First-principles data

monoclinic Au6ZnZr in C2/m / r²SCAN / energy above hull 45 meV/atom / cohesive energy 3.77 eV/atom / states at Fermi level 0.33 per eV per atom / unenhanced Sommerfeld coefficient 6.24 mJ/(mol K²) / density 15.88 g/cm³ / formation energy with spin-orbit coupling -0.328 eV/atom
orthorhombic Co5Ga7Y in Imm2 / r²SCAN / energy above hull 39 meV/atom / cohesive energy 3.95 eV/atom / states at Fermi level 0.44 per eV per atom / unenhanced Sommerfeld coefficient 13.5 mJ/(mol K²) / density 7.98 g/cm³
tetragonal Cu3PtTi8 in P4/mmm / r²SCAN / energy above hull 52 meV/atom / cohesive energy 4.83 eV/atom / states at Fermi level 0.42 per eV per atom / unenhanced Sommerfeld coefficient 11.9 mJ/(mol K²) / density 6.91 g/cm³ / formation energy with spin-orbit coupling -0.259 eV/atom
hexagonal ErNiP in P63/mmc / r²SCAN / energy above hull 0.0 meV/atom / states at Fermi level 0.42 per eV per atom / unenhanced Sommerfeld coefficient 2.97 mJ/(mol K²) / density 8.72 g/cm³
monoclinic Al2La8Pd in C2/m / r²SCAN / energy above hull 30 meV/atom / cohesive energy 4.20 eV/atom / states at Fermi level 0.84 per eV per atom / unenhanced Sommerfeld coefficient 21.9 mJ/(mol K²) / density 6.19 g/cm³
YFe2Al9 in I41/amd / r²SCAN / energy above hull 67 meV/atom / cohesive energy 4.07 eV/atom / states at Fermi level 0.44 per eV per atom / unenhanced Sommerfeld coefficient 12.4 mJ/(mol K²) / density 3.92 g/cm³
tetragonal Au3Ba2MgSn4 in P-4m2 / r²SCAN / energy above hull 28 meV/atom / cohesive energy 3.54 eV/atom / states at Fermi level 0.35 per eV per atom / unenhanced Sommerfeld coefficient 8.3 mJ/(mol K²) / density 8.48 g/cm³ / formation energy with spin-orbit coupling -0.643 eV/atom
tetragonal CuMnZn6 in P4/mmm / r²SCAN / energy above hull 27 meV/atom / cohesive energy 2.06 eV/atom / states at Fermi level 0.27 per eV per atom / unenhanced Sommerfeld coefficient 5.12 mJ/(mol K²) / density 7.85 g/cm³